Computed values

Cu2AgAl3 (space group #123) was studied in EAM (force field) (remark: doubtful: it relaxed to a cell whose proportions differ from the given one's by over 8%), where its unit-cell volume equals 92.20 Å³, its number of atoms in the cell equals 6 and its volume per atom equals 15.37 Å³.
Within r²SCAN+rVV10, NbWS4 (space group #12) is found to have a unit cell volume of 223.7 Å³, a number of atoms in the cell of 12 and a volume per atom of 18.64 Å³.
NiPd (space group #166) was studied in PBE, where its unit cell volume (hexagonal axes, Z = 3) equals 79.64 Å³ and its volume per atom equals 13.27 Å³.
orthorhombic silver gallium disulfide was studied in r2SCAN, where its volume of the unit cell (16 atoms) equals 345.8 Å³.
SiSn (space group #216) was studied in PET-OMat-S (machine-learned potential), where its volume of the conventional unit cell equals 223.9 Å³ and its number of formula units Z equals 4.
Rb3NaPu2O9 (space group P-3m1) was studied in r2SCAN, where its unit-cell volume equals 240.6 Å³ and its number of atoms in the cell equals 15.
Within LDA, cubic titanium(IV) carbide is found to have a unit cell volume of 77.13 Å³ and a number of atoms in the cell of 8.
Cd2Hg2SSe3 (space group Amm2) was studied in PBEsol, where its unit-cell volume (16 atoms) equals 442.3 Å³ and its volume per atom equals 27.64 Å³.
Within r2SCAN, RhCuGe (space group #62) is found to have a unit cell volume of 159.8 Å³ and a number of atoms in the cell of 12.
Ca2ZrO4 (space group #61) was studied in r2SCAN, where its conventional cell volume (28 atoms) equals 389.5 Å³ and its volume per atom equals 13.91 Å³.
TiPtCu (space group #107) was studied in r2SCAN, where its volume of the unit cell (6 atoms) equals 86.22 Å³.
Within PBEsol, Sb2TiFeO6 (space group #25) (remark: not the ground state) is found to have a cell volume V of 130.1 Å³ and a number of atoms in the cell of 10.
Within r2SCAN, AgAu2InSn2 (space group P-4m2) is found to have a unit cell volume (Z = 1) of 139.9 Å³.
NbSi7C8 (space group #156) was studied in PET-OMat-S (machine-learned potential), where its volume of the unit cell (16 atoms) equals 175.3 Å³ and its volume per atom equals 10.96 Å³.
Within PBEsol, NiAu8 (space group I4/mmm) is found to have a volume of the unit cell of 293.6 Å³, a number of formula units Z of 2 and a volume per atom of 16.31 Å³.
CuIn3 (space group #11) was studied in r2SCAN, where its unit cell volume (8 atoms) equals 172.8 Å³.